Calculated properties

r²SCAN predicts that orthorhombic NaCa₂InF₈ (No. 47) has a volume of 13.0 Å3/atom. r2SCAN+rVV10 predicts that triclinic CsNa₂Cu₂Cl₆ (No. 2) has a volume of 26.6 Å3/atom. r²SCAN predicts that tetragonal HfZr₂Ru₃ (No. 123) (uniaxial [001] strain of -4.5%) has a volume of 16.7 Å3/atom. r2SCAN+rVV10 gives rhombohedral Rb₃K₃PbBr₈ (No. 166) a volume of 39.5 Å3/atom. r²SCAN predicts that cubic Y₄Ga₁₂Ge (No. 229) has a volume of 19.4 Å3/atom. LDA gives tetragonal Ge₂TeSe (No. 123) (uniaxial [110] strain of +1%) a volume of 23.3 Å3/atom. PET-OMat-S (machine-learned potential) gives hexagonal ScCu₂Sn₃ (No. 191) a volume of 22.1 Å3/atom. HISS predicts that AgMg3Zn2 (Amm2) has a volume of 18.1 Å3/atom. SevenNet-0 (machine-learned potential) predicts that rhombohedral CoIrF₆ (No. 148) (P = 3 GPa) has a volume of 12.1 Å3/atom. r²SCAN predicts that tetragonal BePbSb₂ (No. 122) has a volume of 29.3 Å3/atom. r²SCAN predicts that a random alloy of Ni0.254Co0.746 (Fm-3m) has a volume of 10.7 Å3/atom. HSEsol gives tetragonal CdIn₂SiN₄ (No. 121) a volume of 13.3 Å3/atom. r2SCAN+rVV10 gives hexagonal La₃CSb (No. 194) a volume of 27.0 Å3/atom. r2SCAN+U predicts that triclinic Mn₂FeSnO₆ (No. 1) has a volume of 11.1 Å3/atom. HSE predicts that monoclinic Nb₂NiBi (No. 11) (ε_biax = +0.5% in the (010) plane) has a volume of 18.0 Å3/atom. GGA-PBEsol predicts that rhombohedral SmTlTe₂ (No. 166) has a volume of 34.0 Å3/atom.